Simulation summary

Hf2InN (P63/mmc, hexagonal) by LDA => modulus of rigidity 99 GPa, elastic modulus 249 GPa
LiThBiTe (P-3m1, trigonal) by r2SCAN+D4 => modulus of rigidity 14 GPa, elastic modulus 36 GPa
Sr3PdSn3Ge2 (P-62m, hexagonal) by r²SCAN => modulus of rigidity 19.9 GPa, elastic modulus 53.2 GPa, transverse contraction ratio 0.33, density ρ 6.14 g/cc, incompressibility K 53.0 GPa, universal elastic anisotropy (AU) 3.2
Y3Pd2Ga4 (C2/m) by r²SCAN => modulus of rigidity 49.0 GPa, elastic modulus 125 GPa, transverse contraction ratio 0.27, density ρ 6.98 g/cc, incompressibility K 89.0 GPa, universal elastic anisotropy (AU) 0.17
SrCa5Mg4 (P4/mmm, tetragonal) by r²SCAN => modulus of rigidity 13.6 GPa, elastic modulus 34.0 GPa, transverse contraction ratio 0.25, density ρ 1.83 g/cc, incompressibility K 22.5 GPa, universal elastic anisotropy (AU) 1.6
Lu2Ta2O7 (Fd-3m, cubic) by r²SCAN => modulus of rigidity 94.0 GPa, elastic modulus 247 GPa, transverse contraction ratio 0.31, density ρ 10.5 g/cc, incompressibility K 221 GPa, universal elastic anisotropy (AU) 0.46
Co2NiIrGa4 (R-3m, rhombohedral) by r²SCAN => modulus of rigidity 71.1 GPa, elastic modulus 189 GPa, transverse contraction ratio 0.33, density ρ 10.7 g/cc, incompressibility K 182 GPa, universal elastic anisotropy (AU) 0.82
La3RhPt2In3 (P-62m, hexagonal) by r²SCAN => modulus of rigidity 29.5 GPa, elastic modulus 80.0 GPa, transverse contraction ratio 0.35, density ρ 9.71 g/cc, incompressibility K 91.1 GPa, universal elastic anisotropy (AU) 0.72
GeSiO(PO4)2 (P1) by r²SCAN => modulus of rigidity 54 GPa, elastic modulus 125 GPa
Sc4Zn3Ga (R-3m, rhombohedral) by r²SCAN => modulus of rigidity 52 GPa, elastic modulus 128 GPa
NaIrGe2As (I4mm, tetragonal) by r²SCAN => modulus of rigidity 22.4 GPa, elastic modulus 61.9 GPa
Gd4IrCd (F-43m, cubic) by r²SCAN => modulus of rigidity 28.6 GPa, elastic modulus 74.4 GPa, transverse contraction ratio 0.30, density ρ 9.58 g/cc, incompressibility K 61.4 GPa, universal elastic anisotropy (AU) 0.01
Sc2AgSi2 (P4/mbm) by r²SCAN => modulus of rigidity 68 GPa, elastic modulus 167 GPa
InRu2O6 (P-3m1) by r²SCAN => modulus of rigidity 72.1 GPa, elastic modulus 185 GPa, transverse contraction ratio 0.28, density ρ 6.32 g/cc, incompressibility K 128 GPa, universal elastic anisotropy (AU) 0.75
LiLa(CN2)2 (P21/m, monoclinic) by r²SCAN => modulus of rigidity 27.9 GPa, elastic modulus 75.3 GPa, transverse contraction ratio 0.35, density ρ 3.67 g/cc, incompressibility K 81.4 GPa, universal elastic anisotropy (AU) 0.98
Zn2GaVN4 (Pbca, orthorhombic) by r²SCAN => modulus of rigidity 71 GPa, elastic modulus 187 GPa
Sc3SiN2 (P63/mmc) by r²SCAN => modulus of rigidity 114 GPa, elastic modulus 274 GPa, transverse contraction ratio 0.20, density ρ 3.83 g/cc, incompressibility K 153 GPa, universal elastic anisotropy (AU) 0.01
MnFe2Sn3 (Cmmm, orthorhombic) by r²SCAN => modulus of rigidity 52 GPa
V6CS2 (C2/m, monoclinic) by r²SCAN => modulus of rigidity 115 GPa, elastic modulus 292 GPa, transverse contraction ratio 0.27, density ρ 5.96 g/cc, incompressibility K 210 GPa, universal elastic anisotropy (AU) 0.29
MnFe2Pd9 (P4/mmm, tetragonal) by r²SCAN => modulus of rigidity 68.9 GPa, elastic modulus 183 GPa, transverse contraction ratio 0.33, density ρ 10.7 g/cc, incompressibility K 179 GPa, universal elastic anisotropy (AU) 0.80
beta-NaFeO2 by r2SCAN+U => modulus of rigidity 28.7 GPa, elastic modulus 76.6 GPa, transverse contraction ratio 0.33, density ρ 3.39 g/cc, incompressibility K 75.6 GPa, universal elastic anisotropy (AU) 0.39 [experiment: density = 3.36 g/cm³ (β, orthorhombic, calculated from X-ray cell)]
ZrMnGe2 (Pbam) by r²SCAN => modulus of rigidity 79.1 GPa, elastic modulus 184 GPa, transverse contraction ratio 0.16, density ρ 7.35 g/cc, incompressibility K 85.5 GPa, universal elastic anisotropy (AU) 0.35
C6H14Cl4N4 (Pnnm, orthorhombic) by r2SCAN+rVV10 => modulus of rigidity 9.4 GPa, elastic modulus 25.2 GPa, transverse contraction ratio 0.34, density ρ 1.68 g/cc, incompressibility K 25.0 GPa, universal elastic anisotropy (AU) 3.3
NiIr4 (R-3m) by r²SCAN => modulus of rigidity 201 GPa, elastic modulus 502 GPa, transverse contraction ratio 0.25, density ρ 20.2 g/cc, incompressibility K 335 GPa, universal elastic anisotropy (AU) 0.26